Crystal & Symmetry & Theory & Conventional cell volume [Å³] & Number of atoms in the cell \\
\hline
hexagonal InB₂ & No. 191 & LDA & 33.45 & 3 \\